We ran r2SCAN meta-GGA on the platinum tin germanide Pt₃Sn₂Ge₂ [C2/m] and found that its Ge 4s PDOS per atom integrated over occupied states is 1.5, its occupied Ge 4s band center relative to the Fermi level is -8.84 eV, its Ge 4p PDOS per atom integrated over occupied states is 2.5 and its occupied Ge 4p band center relative to the Fermi level is -4.10 eV.
When La2AuZn [Fm-3m] is calculated with r2SCAN meta-GGA, the DOS at the Fermi level is 0.71 per eV per atom.
When the hafnium titanium phosphide HfTi₂P [Cmcm] is calculated with r2SCAN meta-GGA, the heat of formation is -0.94 eV/atom.
We ran r2SCAN+rVV10 on CdInPSe [R3m] and found that its lattice vibrational free energy at 50 K is 29 meV atom⁻¹, its lattice vibrational free energy at 100 K is 24 meV atom⁻¹, its lattice vibrational free energy at 200 K is 1 meV atom⁻¹, its lattice vibrational free energy at 298 K is -33 meV atom⁻¹, its lattice vibrational free energy at 600 K is -179 meV atom⁻¹ and its lattice vibrational free energy at 1000 K is -432 meV atom⁻¹.
We ran r2SCAN+rVV10 on 6R-lead iodide (at 300 K) and found that its phonon frequency below which 50% of the heat is carried is 22 cm^-1 and its phonon frequency below which 90% of the heat is carried is 84 cm^-1.
We ran GGA-PBEsol on Y₅Ge₂O₁₂ [C2/m] and found that its bulk modulus B_0 is 165 GPa.
We ran r2SCAN meta-GGA on the dysprosium copper sulfide DyCuS₂ [Pnma] and found that its Pugh's ratio B/G is 2.43, its longitudinal speed of sound is 4.58 km/s, its transverse sound velocity is 2.36 km/s, its average sound velocity is 2.64 km/s, its θ_D is 287 K and its minimum lattice thermal conductivity κ_min is 0.69 W/(m K).
When Cu on Al's site in AgCuAl2S4 [I-42m] is calculated with r2SCAN with HSE06 band edges, the number of unpaired electrons (q = +2) is 4, the number of unpaired electrons (q = 0) is 2, the number of unpaired electrons (q = -1) is 1 and the number of unpaired electrons (q = -2) is 0.00.
When Au₂HgSiS₃Te [Cm] (+1.5% biaxial strain in the (001) plane) is calculated with r2SCAN meta-GGA, the strain energy per atom is 1.053 meV atom⁻¹ and the mean in-plane normal stress in the tension-positive convention is 0.422 GPa.
When SrFe2Ge2 [C2/m] is calculated with r2SCAN meta-GGA, the DOS at the Fermi level is 0.38 per eV per atom.
We ran r2SCAN meta-GGA on intermetallic Ca₂Y₂In₃ [R-3m] and found that its ε″ (interband, 0.5 eV) is 47, its ε″ (interband, 0.75 eV) is 31, its ε″ (interband, 1 eV) is 29, its ε″ (interband, 1.25 eV) is 24, its ε″ (interband, 1.5 eV) is 19 and its ε″ (interband, 2 eV) is 17.
We ran r2SCAN meta-GGA on InAsF₆ [R-3] and found that its energy spacing of the two uppermost valence bands is 2.53 eV.
When C8H6ClF3N2O4 [P-1] is calculated with HSE06 hybrid DFT, the calculated direct band gap is 4.25 eV and the calculated E_g (with SOC) is 4.25 eV.
We ran r2SCAN meta-GGA on mu-Ta₇Co₆ and found that its Co–Co nearest-neighbor distance is 2.41 Å, its NN Ta–Co separation is 2.51 Å and its Ta–Ta nearest-neighbor distance is 2.60 Å.
When Sr₄Br₃Cl₅ [Pm] is calculated with GGA-PBEsol, the calculated energy band gap is 4.90 eV.
When Ga₂SbSe₄ [I4/m] is calculated with r2SCAN meta-GGA, the frequency of the lowest Γ-point optical mode (negative values denote imaginary frequencies) is -55.46 cm^-1.